Be6C2O3 in P1, no spin by r²SCAN → calculated VBM–CBM gap 1.34 eV
S in P3221 by r2SCAN+D4 → ΔHf 0.03 eV/atom; vs measured: S (β (monoclinic), P21/c): formation enthalpy 0.3 kJ/mol, or 0.0031 eV/atom
ordered In0.75Ga0.25Se0.25S0.75 in #6, under biaxial strain of -3% in the (001) plane by HSE → lowest zone-centre optic mode frequency (negative when imaginary) 44.26 cm⁻¹
Ag2CdGeS4 in I-4, +0.75% biaxial strain in the (001) plane by HSE → lowest zone-centre optic mode frequency (negative when imaginary) 33.54 cm⁻¹
VS2 (vanadium(IV) sulfide) in #12 by r2SCAN+SOC → V orbital magnetic moment (spin quantization axis along b) -0.018 μB, m_orb(V) for M ∥ [0.01 0 1] -0.018 μB
Rb3PdH5 in P4/mbm, Na on Rb's site, site 4h at 0.18 0.68 0.5, in equilibrium with the phases into which the crystal would decompose by r2SCAN with HSE06 band edges → ΔHf (EF = E_VBM + Eg/2) 0.28 eV
La-Rh-In compound La3RhIn5 in #189 by r²SCAN → Vzz(La) -5.82 ×10²¹ V/m², electric field gradient asymmetry η at the lanthanum nucleus 0.19, modulus of the lanthanum nuclear quadrupole coupling e²Qq/h 29.0 MHz, highest pure quadrupole resonance frequency of lanthanum 6.19 MHz, Vzz(Rh) -1.97 ×10²¹ V/m², electric field gradient asymmetry η at the rhodium nucleus 0.00
Zr-Co-Al compound Zr2CoAl8 in #123 by r²SCAN → single-crystal elastic constant C11 233 GPa, single-crystal elastic constant C12 55.2 GPa, single-crystal elastic constant C13 59.4 GPa, single-crystal elastic constant C33 241 GPa, single-crystal elastic constant C44 78.6 GPa, single-crystal elastic constant C66 78.5 GPa
MnGa2O4 in P4122 by r2SCAN+U → volume per atom 10.7 A^3/atom
barium calcium chromium fluoride BaCaCrF7 in #13 by HSE → maximum absolute local magnetic moment on Cr (atomic-sphere integration) 2.38 μB
Ti2Te2S in P21/m by r²SCAN → mean atoms-in-molecules (AIM) basin volume for Ti 10.9 Å³, mean atoms-in-molecules (AIM) basin volume for Te 35.1 Å³, mean atoms-in-molecules (AIM) basin volume for S 25.4 Å³
niobium carbide Nb5C2 in #15 by r²SCAN → volume per atom 14.8 A^3/atom
TiTaGe2Sb2 in P4mm by r²SCAN → DOS at EF with SOC 0.29 per eV per atom
Sc-Co-Zn compound ScCo4Zn in #216, uniaxial strain ε = +1.5% along [111] by r²SCAN (remark: without LO-TO splitting) → highest Γ-point phonon frequency 352 cm⁻¹
gold gallium oxide AuGaO2 in #194 by r²SCAN → volume per atom 12.0 A^3/atom
MnBSn in #11 by LDA → D(E) averaged from about 0.2 eV below to about 0.2 eV above EF 0.589 states/eV per atom
Cu-Al-Sn compound Cu9Al3Sn in #215 by r²SCAN → volume per atom 13.0 A^3/atom
amorphous Hf60La40 oxynitride with 46% N by r2SCAN+rVV10 (remark: a learned potential made the glass; this method failed its lab check; its conductivities tend to be low) → κAF at 300 K 0.722 W/(m K), thermal diffusivity at 300 K 0.337 mm²/s
lithium magnesium palladium oxide Li2MgPdO4 in #10 by r2SCAN shifted to the HSE06 gap → zero-frequency electronic refractive index 2.28, ion-clamped dielectric constant 5.22, n(589 nm) 2.42, long-wavelength birefringence 0.210, optical anisotropy Δn (589 nm) 0.235, direct absorption onset at α = 1 μm⁻¹ 2.91 eV
La-Co-Al compound LaCoAl in #14 by r²SCAN → DOS at the Fermi level 0.59 per eV per atom
Ti-Nb-Ru compound Ti3Nb2Ru5 in #2, Hf atom occupying a Nb lattice site (Hf_Nb), sublattice concentration 1/6 by HSE → D(E) averaged from about 0.4 eV below to about 0.4 eV above EF 0.362 states/eV per atom
ZrTi2Ni2Pd2As4 in #6 by r²SCAN → zirconium 4d occupation number per atom 3.2, centroid of the occupied Zr 4d PDOS (EF = 0) -3.07 eV, titanium 3d occupation number per atom 2.9, centroid of the occupied Ti 3d PDOS (EF = 0) -2.25 eV, nickel 3d occupation number per atom 8.9, centroid of the occupied Ni 3d PDOS (EF = 0) -2.13 eV
C4H11BBrF4N in #11 by r2SCAN+rVV10 → Vzz(B) 0.162 ×10²¹ V/m², electric field gradient asymmetry η at the boron nucleus 0.49, modulus of the boron nuclear quadrupole coupling e²Qq/h 0.159 MHz, highest pure quadrupole resonance frequency of boron 0.083 MHz, Vzz(N) 0.86 ×10²¹ V/m², electric field gradient asymmetry η at the nitrogen nucleus 0.55
UO3 (uranic oxide) in #63 by r2SCAN+rVV10 → theoretical density 8.30 g cm⁻³, ΔE vs. competing phases 101 meV/atom, cohesive energy Ec 6.78 eV/atom; vs measured: UO3 (phase not stated): density 8.34 g/cm³